Computed values

Task: estimate the rVV10 result for Ge2Sc2Te5 (P-3m1, #164).
Answer: volume of the unit cell (9 atoms) 267.8 Å³

Q: What does r2SCAN give for LaSc18Hf5N24 (P-3m1, #164)?
A: The unit cell volume is 560.6 Å³, the number of formula units Z is 1 and the volume per atom is 11.68 Å³.

Task: estimate the r2SCAN+rVV10 result for KAuI3 (P21/c).
Answer: conventional cell volume 754.8 Å³ and number of atoms in the cell 20

Task: estimate the r2SCAN+U result for NaNiRuO4 (Imma, #74).
Answer: conventional cell volume 330.1 Å³ and number of atoms in the cell 28

Task: estimate the LDA result for CaSn2Br6 (R-3m, #166).
Answer: cell volume (hexagonal axes, Z = 3) 825.2 Å³

Task: estimate the r2SCAN+rVV10 result for zinc blende mercury oxide.
Answer: unit cell volume (Z = 4) 140.0 Å³

Task: estimate the PET-OMAD-S (machine-learned potential) result for Sc5PdGa4 (P4/mmm, #123).
Answer: unit cell volume 180.1 Å³ and number of formula units Z 1

Q: What does SevenNet-0 (machine-learned potential) give for Cd2ZnTe3 (P3m1)?
A: The unit cell volume (6 atoms) is 204.3 Å³.

Task: estimate the PET-OMat-S (machine-learned potential) result for HfZrAlN3 (P3m1, #156).
Answer: cell volume V (Z = 1) 65.36 Å³ and volume per atom 10.89 Å³

Q: What does r2SCAN+rVV10 give for RbInO (C2/m, #12)?
A: The volume of the conventional unit cell (12 atoms) is 292.4 Å³.

Task: estimate the r2SCAN+rVV10 result for NaInSn3Se2S6 (P-3m1).
Answer: unit cell volume (Z = 1) 318.0 Å³

Q: What does LDA give for Ba2GaTaO6 (Fm-3m, #225)?
A: The conventional cell volume is 509.0 Å³ and the number of formula units Z is 4.

Q: What does LDA give for Ca2Ga3Al (Cm)?
A: The unit cell volume (12 atoms) is 239.4 Å³.

Task: estimate the r2SCAN+D3(BJ)-ATM result for C10H4Cl2N4S4 (P2_1/c, #14).
Answer: unit cell volume (Z = 2) 673.8 Å³ and volume per atom 14.04 Å³

Task: estimate the PBE result for CdHgMgZnSe4 (Aem2, #39).
Answer: unit cell volume (32 atoms) 882.7 Å³ and volume per atom 27.58 Å³

Q: What does r2SCAN give for Bi2TiO5 (Cmc2_1, #36)?
A: The volume of the unit cell (Z = 4) is 496.6 Å³.

Task: estimate the r2SCAN+U result for CoHf2O5 (Cmcm, #63).
Answer: cell volume V (32 atoms) 427.2 Å³ and volume per atom 13.35 Å³

Q: What does r2SCAN give for HgZnSTe (R3m)?
A: The volume of the unit cell (hexagonal axes) is 326.7 Å³, the number of atoms in the cell is 12 and the volume per atom is 27.22 Å³.

Q: What does PBEsol give for BaAg3Si (R3m, #160)?
A: The unit cell volume (hexagonal axes) is 344.6 Å³, the number of atoms in the cell is 15 and the volume per atom is 22.98 Å³.

Q: What does PBEsol give for Ge7C (P3m1)?
A: The volume of the unit cell is 161.1 Å³, the number of formula units Z is 1 and the volume per atom is 20.14 Å³.

Q: What does r2SCAN give for TiFe4Ga3 (Pmmm, #47)?
A: The unit cell volume (Z = 1) is 106.6 Å³ and the volume per atom is 13.32 Å³.

Task: estimate the PBE result for InAlPSb (P3m1, #156).
Answer: volume of the unit cell 111.3 Å³ and number of formula units Z 1

Q: What does HSE06 give for Pt4CuAl3 (P2/m, #10)?
A: The conventional cell volume is 112.9 Å³ and the number of atoms in the cell is 8.

Q: What does r2SCAN give for Ga2Al2B3P7 (I-4m2, #119)?
A: The volume of the unit cell is 459.3 Å³ and the number of atoms in the cell is 28.

Task: estimate the r2SCAN+rVV10 result for CePdBi (F-43m, #216).
Answer: cell volume (Z = 4) 318.1 Å³

Task: estimate the r2SCAN result for Ti3Zn (Pm-3n).
Answer: unit cell volume (Z = 2) 127.7 Å³ and volume per atom 15.96 Å³

Task: estimate the HSE06+D3 result for FeOCl-type zirconium chloronitride.
Answer: unit cell volume 113.6 Å³ and number of formula units Z 2

Task: estimate the PBEsol result for CrTi3C2N2 (P-6m2).
Answer: unit cell volume (Z = 1) 77.14 Å³ and volume per atom 9.642 Å³

Task: estimate the PBEsol result for LaNi2SiGe (Fmm2, #42).
Answer: unit cell volume 327.4 Å³ and number of formula units Z 4

Q: What does PBE+U give for Gd2ZnSb2 (Ibam, #72)?
A: The cell volume V (Z = 4) is 545.4 Å³ and the volume per atom is 27.27 Å³.

Q: What does LDA give for HfNi4S4 (I-42m)?
A: The conventional cell volume (Z = 2) is 281.6 Å³.

Q: What does PET-OMat-S (machine-learned potential) give for Ag4Zn5 (I4/mmm, #139)?
A: The cell volume is 289.7 Å³ and the number of atoms in the cell is 18.